According to a photodiode's simulation (drift-diffusion, with HSE06's gap and AMSET on r2SCAN's bands), In₃AsP₂ in Imm2 (wavelength: 670, thickness: 2000, diameter: 20, bias: 3, gap: HSE06, bands: semilocal) has a photodiode bandwidth of 46.58 GHz, a quantum efficiency at 670 nm of 100 %, a bandwidth-efficiency product of 46.58 GHz and a saturation current density of 4112.5 A/cm².